Calculated properties

crystal	space group	system	functional	remark	volume [Å³/atom]
Ca2AuO2Br	R-3m	-1.5% biaxial strain in the (0001) plane	LDA	-	18.3
Sr2MnZnO2SeS	No. 156	1/1 SL	GGA-PBEsol	-	19.8
CaMgNH	No. 59	-	r²SCAN	-	13.9
Y4CuAg3Sn2	No. 8	-	GAM	doubtful: it relaxed to a cell whose proportions differ from the given one's by over 8%	23.9
VFeCoAg	No. 47	-	GGA-PBEsol	doubtful	12.4
Pt8In2Bi	P4/mmm	-	r²SCAN	-	17.4
Cr2MoCo	No. 225	-	GGA-PBEsol	doubtful	12.1
Co2Sc2Se5	Cm	-	r2SCAN+rVV10	-	22.5
Sr3Zr2O7	No. 139	-	r2SCANh	-	14.9
C6H5PO3	No. 11	at a pressure of 1 GPa	rVV10	-	10.1
Cu11Ga9	No. 10	-	r²SCAN	-	13.7
P2S7	No. 14	-	r2SCAN+rVV10	-	24.5